Computed values

## C8H5N4NaO4 in P-1, mobile electrons
HSE06+SOC results
remark: The electrons are so heavy that they may hop rather than move in bands, which the calculation assumes
(S²σ/τ)_max at T = 300 K: 4.5 ×10¹⁰ W/(m K² s)
(S²σ/τ)_max at T = 600 K: 5.9 ×10¹⁰ W/(m K² s)
(S²σ/τ)_max at T = 900 K: 5.5 ×10¹⁰ W/(m K² s)